Simulation summary

[r2SCAN] Na2RhH2F8 (C2/m): volume of the unit cell = 292.0 Å³, number of formula units Z = 2
[r2SCAN] AlGaIn₂N₄ (Pm, No. 6): volume of the unit cell = 104.4 Å³, number of atoms in the cell = 8
[r2SCAN] AtBaHO (C2/m, No. 12): volume of the unit cell = 465.0 Å³, number of formula units Z = 4
[SevenNet-l3i5 (machine-learned potential)] BrCl₅CsInPb (P1, No. 1): volume of the unit cell (9 atoms) = 355.8 Å³, volume per atom = 39.54 Å³
[HSE06] Ir₈Si (I4/mmm, No. 139): volume of the unit cell = 250.0 Å³, number of formula units Z = 2
[PET-OMAD-S (machine-learned potential)] Ag₂AlGaS₄ (I4̄, No. 82): volume of the unit cell = 333.1 Å³, number of atoms in the cell = 16, volume per atom = 20.82 Å³
[HSE06+D3(BJ)] HfNb2Te6 (P-31m): volume of the unit cell = 223.4 Å³, number of atoms in the cell = 9
[HSE06] CrAsO4 (Imma): volume of the unit cell (72 atoms) = 918.7 Å³